Calculations on hcp palladium with PBEsol yield a volume of the unit cell (2 atoms) of 29.20 Å³ and a volume per atom of 14.60 Å³.

Calculations on tetragonal Sc<sub>4</sub>TaRu<sub>5</sub> in P4/mmm with r²SCAN yield a volume of the conventional unit cell (10 atoms) of 161.7 Å³.

With PBEsol, we obtain for cubic PtPdSi in F-43m a volume of the unit cell (12 atoms) of 181.8 Å³.

With PBE, we obtain for Fe3SSe2 in P-6m2 a unit cell volume of 182.6 Å³ and a number of formula units Z of 2.

With PET-OMat-S (machine-learned potential), we obtain for MgPd2O3 in C2/m a unit-cell volume (24 atoms) of 274.3 Å³.

With r²SCAN+rVV10, we obtain for tetragonal ScIn<sub>3</sub>S<sub>6</sub> in I4<sub>1</sub>/amd a unit cell volume (Z = 8) of 1870 Å³ and a volume per atom of 23.38 Å³.

With LDA, we obtain for rhombohedral KScSeTe in R3m a volume of the unit cell (hexagonal axes) of 322.1 Å³, a number of formula units Z of 3 and a volume per atom of 26.84 Å³.

With OFR2, we obtain for monoclinic Cd<sub>4</sub>Te<sub>3</sub>Se in Cm a unit cell volume of 522.3 Å³ and a number of formula units Z of 2.

Calculations on monoclinic FeGeO<sub>3</sub> (iron metagermanate) in C2/c with PBE yield a cell volume V (Z = 8) of 488.9 Å³.

With PBE+U, we obtain for orthorhombic CsMnNiF<sub>6</sub> in Imma a cell volume of 580.3 Å³ and a number of atoms in the cell of 36.

With PET-OMat-S (machine-learned potential), we obtain for hexagonal ordered Hf<sub>0.5</sub>Zr<sub>0.5</sub>N in P6<sub>3</sub>/mmc a volume of the unit cell (8 atoms) of 95.72 Å³.

Calculations on trigonal SiAl<sub>2</sub> in P-3m1 with PBE yield a unit-cell volume (Z = 1) of 47.04 Å³ and a volume per atom of 15.68 Å³.

Calculations on tetragonal NaCa<sub>2</sub>Nb<sub>3</sub>O<sub>10</sub> in P4/mmm with MACE-MPA-0 (machine-learned potential) yield a unit cell volume (16 atoms) of 234.7 Å³.

With SevenNet-l3i5 (machine-learned potential), we obtain for monoclinic Ti<sub>2</sub>NbTe<sub>4</sub> in C2/m a cell volume (14 atoms) of 344.5 Å³.

Calculations on La2SnN2Se2 in I4/mmm with PET-OMat-S+D3(BJ) (machine-learned potential) yield a unit cell volume of 274.2 Å³ and a number of formula units Z of 2.

Calculations on CsCl-type NbRu with PET-OMat-S (machine-learned potential) yield a unit cell volume (Z = 1) of 32.12 Å³ and a volume per atom of 16.06 Å³.